According to r2SCAN, hexagonal Ge2 P1 Pd6 (P-62m, hexagonal) has a −ΔE for reaction with S(s) of 0.44 eV atom⁻¹. At the r2SCAN level, tetragonal Fe1 Pd1 Pt1 (P4/mmm, tetragonal) shows a −ΔE for reaction with S(s) of 0.83 eV atom⁻¹.